Task: estimate the r²SCAN+rVV10 result for PbIn₂O₄ (lead indium oxide) (Pnma, No. 62).
Answer: volume of the unit cell (28 atoms) 376.6 Å³

Q: What does HISS+SOC give for Al7As2Sb5 (R3m)?
A: The unit cell volume (hexagonal axes, 42 atoms) is 1140 Å³.

Task: estimate the r²SCAN result for CaY₂I₆ (calcium yttrium iodide) (C2/m, No. 12).
Answer: volume of the conventional unit cell (Z = 2) 719.1 Å³

Task: estimate the GGA-PBE result for Ca₂AgPb intermetallic (Amm2, No. 38).
Answer: conventional cell volume 235.4 Å³, number of formula units Z 2 and volume per atom 29.43 Å³

Q: What does r²SCAN give for Tl3FeCl5 (I4/mcm)?
A: The conventional cell volume is 1026 Å³ and the number of formula units Z is 4.

Q: What does r²SCAN give for Mn₃Pd₂ intermetallic (Immm, No. 71)?
A: The unit-cell volume is 147.2 Å³ and the number of atoms in the cell is 10.

Task: estimate the GGA-PBE result for chalcopyrite copper gallium sulfide.
Answer: unit cell volume 306.1 Å³ and number of formula units Z 4

Q: What does LDA give for ordered AlSe₀.₅S₀.₅ (P-3m1, No. 164)?
A: The volume of the conventional unit cell (8 atoms) is 178.9 Å³.

Q: What does PET-OMat-S (machine-learned potential) give for gaspéite (nickel carbonate)?
A: The unit cell volume (hexagonal axes) is 280.2 Å³, the number of atoms in the cell is 30 and the volume per atom is 9.339 Å³.

Q: What does r²SCAN give for EuLa₂B₂N₄ (Immm, No. 71)?
A: The unit cell volume (18 atoms) is 253.4 Å³.

Task: estimate the r²SCAN result for defect chalcopyrite cadmium gallium selenide.
Answer: unit cell volume 365.7 Å³ and number of formula units Z 2

Task: estimate the GGA-PBEsol result for HfZrTiN3 (I4mm).
Answer: conventional cell volume 131.4 Å³ and number of formula units Z 2

Q: What does r²SCAN give for SrGeV2O8 (C2/c)?
A: The volume of the unit cell is 659.0 Å³ and the number of atoms in the cell is 48.

Task: estimate the r²SCAN result for V₂WCr intermetallic (Fm-3m, No. 225).
Answer: unit cell volume 218.7 Å³ and number of atoms in the cell 16

Q: What does PET-OMat-S+D3(BJ) (machine-learned potential) give for alpha-silicon nitride (P31c, No. 159)?
A: The volume of the conventional unit cell (28 atoms) is 293.4 Å³.

Task: estimate the GGA-PBEsol result for dicobalt silicide (Co₂Si) (Pnma, No. 62).
Answer: cell volume (Z = 4) 123.0 Å³

Task: estimate the r²SCAN+rVV10 result for Na₂Sn₂Se₃ (sodium tin selenide) (I2₁3, No. 199).
Answer: volume of the conventional unit cell (Z = 4) 738.4 Å³

Task: estimate the HSE result for VIr₃ intermetallic (Pm-3m, No. 221).
Answer: volume of the conventional unit cell 54.45 Å³ and number of atoms in the cell 4

Q: What does HSE give for AlGa₂B₂As₅ (R3m, No. 160)?
A: The volume of the unit cell (hexagonal axes, Z = 3) is 571.9 Å³.

Q: What does PET-OMAD-S (machine-learned potential) give for InGa3As4 (P3m1)?
A: The volume of the unit cell (8 atoms) is 192.8 Å³.

Task: estimate the MACE-MPA-0 (machine-learned potential) result for GaTa₄C₂P (P-6m2, No. 187).
Answer: cell volume V 110.4 Å³ and number of atoms in the cell 8

Task: estimate the r²SCAN+rVV10 result for ScAs₃S₆ (P2₁/c, No. 14).
Answer: unit cell volume (Z = 4) 933.2 Å³

Q: What does r²SCAN+rVV10 give for Nb₂Sn₃Se₁₀ (niobium tin selenide) (C2/m, No. 12)?
A: The conventional cell volume (Z = 2) is 769.9 Å³.

Q: What does GGA-PBE give for Ta2Ni (I4/mmm)?
A: The volume of the unit cell is 95.82 Å³ and the number of atoms in the cell is 6.